Within r2SCAN+U shifted to the HSE06 gap, Ba4CeV3O12 (barium cerium vanadium oxide) (space group Im-3m, cubic) is found to have an α_direct at λ = 589 nm of 0.00 per μm and a η_max of an ideal 0.5 μm thick solar cell (direct transitions only) of 13.1 %.